Simulation summary

With r2SCAN+rVV10, we obtain for monoclinic RbKGeSeS2 [#12] a ΔE_hull of 0.0 meV per atom, a cohesive energy (E_coh) of 3.54 eV per atom and a mass density of 3.18 g cm⁻³.

Calculations on monoclinic BaMg3In2 [#12] with r2SCAN yield an imaginary part of the dielectric constant due to interband transitions at 0.5 eV of 53, an imaginary part of the dielectric constant due to interband transitions at 0.75 eV of 31, an imaginary part of the dielectric constant due to interband transitions at 1 eV of 29, an imaginary part of the dielectric constant due to interband transitions at 1.25 eV of 24, an imaginary part of the dielectric constant due to interband transitions at 1.5 eV of 25 and an imaginary part of the dielectric constant due to interband transitions at 2 eV of 21.

Calculations on trigonal Mo3Mn8Ru [#156] with r2SCAN yield a normalized volume derivative of the magnetic moment, (V/M)(dM/dV) of 2.40 and a bulk modulus under hydrostatic loading of 116 GPa.

With MACE-MPA-0 (machine-learned potential), we obtain for trigonal InGaAlP3 [#156] (remark: without LO-TO splitting) a top zone-centre optical mode of 425 cm^-1.